formula  space group  case  theory  remark  result
Pb2Cd3Se4Te  R3m, no. 160  -  r²SCAN+rVV10  doubtful  CBM effective mass 0.59 m₀
Ga12Hf3Sc  P4mm, no. 99  -  r2SCAN meta-GGA  -  reflectivity at 450 nm 64 %; reflectivity at 550 nm 63 %; reflectivity at 633 nm 62 %; reflectivity at 650 nm 62 %
vertical MoSeTe/W0.5Mo0.5Te2 heterostructure of monolayers  -  -  r²SCAN+rVV10  -  adhesion energy 17.2 meV/Å²; d_int 3.92 angstrom; interface dipole energy -0.0302 eV
ZrSiO4  I41/amd  +4.5% biaxial strain in the (110) plane  rigid-ion Morse (force field)  -  E_strained − E_unstrained 43.66 meV/atom; mean in-plane stress σ_∥ (positive = tensile) 13.44 GPa
SrAs2S4  P1  -  r²SCAN+rVV10  -  average Sr vibrational frequency ω_av 105 cm^-1; average As vibrational frequency ω_av 162 cm^-1; average S vibrational frequency ω_av 218 cm^-1
Ni4TiHfSi4  Cmmm, no. 65  -  MACE-MPA-0 (machine-learned potential)  -  G_H 78.80 GPa; aggregate Young's modulus Y (VRH) 203.9 GPa; ν_H 0.294; isotropic aggregate V_P 6.160 km/s; polycrystalline transverse sound velocity 3.328 km/s; θ_D from elastic constants 465.8 K
La2OSe2  P21/c, no. 14  -  r²SCAN + SOC  -  valence-band spin-splitting energy 0.00 meV; VB spin-splitting coefficient α 0.00 eV Å; SOC-induced conduction-band spin splitting 0.00 meV; conduction band spin splitting parameter α_c 0.00 eV Å
NiIrCaP2(100) surface  I-4m2, no. 119  film 9.9 angstroms in thickness  TM  -  electron work function 3.96 eV
Ga2SnO4  Ama2, no. 40  neutral He at an interstitial site, 42-atom supercell, referenced to the pure elements  HSE06 hybrid DFT  -  formation energy E_f 0.34 eV
double perovskite NbScBa2O6  -  T = 300 K  r2SCAN meta-GGA  -  wavenumber below which vibrational modes carry 50% of the heat current 82 cm^-1; wavenumber below which vibrational modes carry 90% of the heat current 292 cm^-1
olivine FeMgSiO4  -  -  r²SCAN+U  -  convex hull distance ΔE_hull 0.0 meV/atom; crystal density 3.81 g cm⁻³
AuAgCe2Si2  P3m1, no. 156  -4.5% axial strain in the [1-100] direction  PBEsol+SOC  -  largest on-site spin moment 0.644 Bohr magnetons; magnitude of the largest atomic orbital magnetic moment 0.496 Bohr magnetons